DFT results

According to DFT-r2SCAN, Au2GaSi2 (P21/m) has a volume of the conventional unit cell of 1538 Å³ and a number of formula units Z of 16.